Computed values

Compound; Symmetry; Method; Result
Ru2PtPdNi4; Pmm2; DFT-PBEsol; "cell volume (Z = 1) 98.42 Å³; volume per atom 12.30 Å³"
KLiZnTe2; I-4m2; hybrid DFT (HSE06); "unit cell volume 290.0 Å³; number of formula units Z 2; volume per atom 29.00 Å³"
Bi2HgO2S2; P-4m2; DFT (r2SCAN); unit cell volume (7 atoms) 136.6 Å³
HgMn4S8; P-1; r2SCAN+rVV10; volume of the unit cell (Z = 1) 266.9 Å³
Ba2Pb; I4/mmm; r2SCAN+rVV10; cell volume V (Z = 4) 537.5 Å³
MnPd3O4; Cmmm; r2SCAN+U; cell volume V (Z = 2) 203.0 Å³
AlSe; P63/mmc; rev-vdW-DF2; "volume of the conventional unit cell 200.3 Å³; number of atoms in the cell 8"
MnBr2; C2/m; r2SCAN+rVV10; cell volume (6 atoms) 158.8 Å³
Li4ZnN2; R-3m; PBEsol+U; unit cell volume (hexagonal axes, Z = 3) 210.5 Å³
fcc Ni; -; DFT-PBE; "volume of the unit cell 44.12 Å³; number of atoms in the cell 4; volume per atom 11.03 Å³"
BaSrAg8Zn2; P-6m2; optPBE-vdW; "cell volume V (12 atoms) 270.2 Å³; volume per atom 22.52 Å³"
Mg2PBr; R3m; vdW-DF-cx; "volume of the unit cell (hexagonal axes) 335.0 Å³; number of formula units Z 3"
anatase HfO2; -; DFT (r2SCAN); "cell volume V 165.8 Å³; number of atoms in the cell 12"
ScTi2O5; Cmcm; DFT (r2SCAN); "cell volume V 385.9 Å³; number of atoms in the cell 32"
WRuIr2; Pmm2; CHGNet 0.3.0 (machine-learned potential); unit cell volume (4 atoms) 58.81 Å³
ordered AlAs0.75Sb0.25; Pmm2; DFT (r2SCAN); "unit cell volume (8 atoms) 195.3 Å³; volume per atom 24.41 Å³"